Calculated properties

CoHf29N40 in C2/m, Vac_N⁰ defect; r2SCAN; change of the net moment by a vacancy: 1 μB
ruarsite (RuAsS) in P21/c, neutral As vacancy; r²SCAN+rVV10; change of the net moment by a vacancy: 0.93 μB
MoS2 in P63/mmc, Vac_S⁰ defect; HSE06+D3; change of the net moment by a vacancy: 0.00 μB
Ru2SbY5 in I4/mcm, Vac_Sb⁰ defect; r2SCAN; change of the net moment by a vacancy: 0.00 μB
O12Tl3Y5 in R-3, Vac_O⁰ defect; HSE06; change of the net moment by a vacancy: 0.00 μB
HfO6Sr2Ta in P21/c, Vac_O⁰ defect; r2SCAN; change of the net moment by a vacancy: 1.26 μB
CuIn2VSe4 in C2, neutral Cu vacancy; r²SCAN+rVV10; change of the net moment by a vacancy: 0.00 μB
AgCu2Y6 in Immm, Vac_Cu⁰ defect; r²SCAN+rVV10; change of the net moment by a vacancy: 0.12 μB